rhombohedral Ru-Al compound RuAl [R-3m] by LDA -> volume of the unit cell (hexagonal axes, Z = 3) 80.94 Å³, volume per atom 13.49 Å³
cubic SrCl2 by RPBE -> cell volume (Z = 4) 370.4 Å³
vacancy-ordered double perovskite Cs2ZrBr6 by r2SCANh -> cell volume V 1313 Å³, number of atoms in the cell 36
tetragonal lithium uranium oxide (Li4UO5) [I4/m] by r2SCAN -> conventional cell volume (Z = 2) 198.6 Å³
monoclinic Ta-Pt compound Ta4Pt [C2/m] by PBEsol -> volume of the conventional unit cell 169.5 Å³, number of atoms in the cell 10
orthorhombic scandium molybdenum nitride (ScMoN2) [Pnma] by r2SCAN -> unit cell volume 170.4 Å³, number of formula units Z 4
monoclinic Zn3HgS3Se [Pm] by HSE06 -> volume of the conventional unit cell (8 atoms) 177.0 Å³
triclinic Co-Cu-Ag-Al compound Co4CuAg5Al4 [P-1] by EAM (force field) -> volume of the unit cell (14 atoms) 209.3 Å³
tetragonal Y-Sc-Sn compound YScSn [P4/nmm] by PBEsol -> unit-cell volume (Z = 2) 153.3 Å³
orthorhombic yttrium zinc silicide (YZn2Si) [Amm2] by PET-OMat-S (machine-learned potential) -> cell volume 289.6 Å³, number of atoms in the cell 16, volume per atom 18.10 Å³
zinc-blende ZnS [F-43m] by PET-MAD (a learned potential that was trained on r2SCAN), at its own relaxed structure and not DFT's -> cell volume 156.6 Å³, number of atoms in the cell 8
tetragonal potassium niobium oxide (KNbO3) [P4mm] by PBEsol -> unit cell volume 64.01 Å³, number of formula units Z 1